DFT-r2SCAN run on SrCa12Ag6 (Im-3, cubic) finished: shear modulus = 7.7 GPa, Young's modulus = 20.7 GPa, Poisson ratio = 0.35, density = 3.12 g/cm³, hydrostatic bulk modulus = 22.8 GPa, universal anisotropy index = 0.43
r2SCAN+rVV10 shifted to the HSE06 gap run on Ca2MgSb2 (Cmc2_1, orthorhombic) finished: refractive index at 589 nm (along a) = 3.71, refractive index at 589 nm (along b) = 3.84, refractive index at 589 nm (along c) = 3.62